Calculated properties

Zn₄Au₂La (P4₂/mnm, tetragonal) by r2SCAN meta-GGA -> energy above the convex hull 15 meV per atom, energy of cohesion 2.86 eV per atom, DOS at E_F 0.29 per eV per atom, bare electronic specific heat coefficient γ 4.76 mJ/(mol K²), theoretical density 10.15 g/cm³, ΔE_f with SOC -0.494 eV per atom
Cr₂GeSe₄ (Pnma, orthorhombic) by r2SCAN meta-GGA -> energy above the convex hull 118 meV per atom, energy of cohesion 3.55 eV per atom, DOS at E_F 0.40 per eV per atom, bare electronic specific heat coefficient γ 6.58 mJ/(mol K²), theoretical density 5.31 g/cm³
hexagonal C40 titanium disilicide (TiSi2) by r2SCAN meta-GGA -> constant-pressure heat capacity at 300 K 66.3 J/(mol K), specific heat (300 K) 0.638 kJ/(kg K), C_el 0.9 J/(mol K); vs measured: TiSi2 (Fddd): heat capacity = 65.5 J/(mol K) (298.15 K)
VAg3Au12 (P4/mmm) by r2SCAN meta-GGA -> energy above the convex hull 24 meV per atom, energy of cohesion 3.45 eV per atom, DOS at E_F 0.36 per eV per atom, bare electronic specific heat coefficient γ 13.4 mJ/(mol K²), theoretical density 16.39 g/cm³, ΔE_f with SOC -0.058 eV per atom
V2WNb2 (R-3m), on the lattice of V2WMn2 by PBEsol+DMFT -> γ 12.855 mJ/(mol K²)
FeTaSi (Pnma, orthorhombic) by PBEsol+DMFT -> γ 7.038 mJ/(mol K²)
AlBaSi₂ (Pnma, orthorhombic) by r2SCAN meta-GGA -> energy above the convex hull 59 meV per atom, energy of cohesion 4.08 eV per atom, DOS at E_F 0.19 per eV per atom, bare electronic specific heat coefficient γ 1.80 mJ/(mol K²), theoretical density 3.83 g/cm³
Ir₃TiCa₂ (P6₃/mmc, hexagonal) by r2SCAN meta-GGA -> energy above the convex hull 0.0 meV per atom, energy of cohesion 5.70 eV per atom, DOS at E_F 0.78 per eV per atom, bare electronic specific heat coefficient γ 11.04 mJ/(mol K²), theoretical density 10.79 g/cm³, ΔE_f with SOC -0.655 eV per atom
Co₂BiO₆ (P-31m, trigonal), double counting: following, bands: pbesol, kelvin: 600 by PBEsol+DMFT at 600 K -> magnetic-ion PDOS normalized to the total DOS at the poorer DMFT gap edge (0 when the gap is absent or determined by a wide band) 0.00 %, electronic heat capacity coefficient by DMFT 47.7 mJ/(mol K²)
Sn₅Pd₃Sr₂ (Ibam, orthorhombic) by r2SCAN meta-GGA -> energy above the convex hull 0.0 meV per atom, energy of cohesion 3.90 eV per atom, DOS at E_F 0.34 per eV per atom, bare electronic specific heat coefficient γ 8.1 mJ/(mol K²), theoretical density 7.47 g/cm³, ΔE_f with SOC -0.680 eV per atom
Ho(SH)S (P21/m) by r2SCAN, harmonic, at constant volume -> harmonic heat capacity C_V at 298 K (r2SCAN) 80.0 J/(mol K)
ScIr2In (Fm-3m) by DFT (PBEsol) -> lowest optical phonon frequency at Γ (imaginary shown as negative) 136.8 1/cm, isotropically averaged linear thermal expansion coefficient (TEC) at 300 K 8.361 10⁻⁶/K, mean Gruneisen parameter ⟨γ⟩ (300 K) 2.036, constant-pressure heat capacity at 300 K 96.20 J/(mol K), entropy at 298.15 K 138.04 J/(mol K)
PtTiSi (Pnma, orthorhombic) by PET-OMAD-S (machine-learned potential) -> lowest optical phonon frequency at Γ (imaginary shown as negative) 78.79 1/cm, isotropically averaged linear thermal expansion coefficient (TEC) at 300 K 8.732 10⁻⁶/K, mean Gruneisen parameter ⟨γ⟩ (300 K) 1.933, constant-pressure heat capacity at 300 K 67.53 J/(mol K), entropy at 298.15 K 82.29 J/(mol K)
InTiHf₆ (P4/mmm, tetragonal) by r2SCAN meta-GGA -> energy above the convex hull 46 meV per atom, energy of cohesion 5.71 eV per atom, DOS at E_F 1.19 per eV per atom, bare electronic specific heat coefficient γ 22.48 mJ/(mol K²), theoretical density 11.96 g/cm³, ΔE_f with SOC -0.051 eV per atom
Sn₄MoNb (I4/mcm, tetragonal) by r2SCAN meta-GGA -> energy above the convex hull 79 meV per atom, energy of cohesion 4.17 eV per atom, DOS at E_F 0.21 per eV per atom, bare electronic specific heat coefficient γ 2.94 mJ/(mol K²), theoretical density 8.36 g/cm³, ΔE_f with SOC 0.018 eV per atom
Al₃SnB₄O₁₂ (R32, rhombohedral) by r2SCAN meta-GGA -> molar heat capacity at constant volume at 50 K 22 J/(mol K), molar heat capacity at constant volume at 100 K 84 J/(mol K), molar heat capacity at constant volume at 200 K 212 J/(mol K), molar heat capacity at constant volume at 298 K 296 J/(mol K), molar heat capacity at constant volume at 600 K 416 J/(mol K), molar heat capacity at constant volume at 1000 K 464 J/(mol K)